Ni2CdAsO6 in No. 1 by r2SCAN+U -> spacing between the uppermost valence band and the next one of like spin 0.36 eV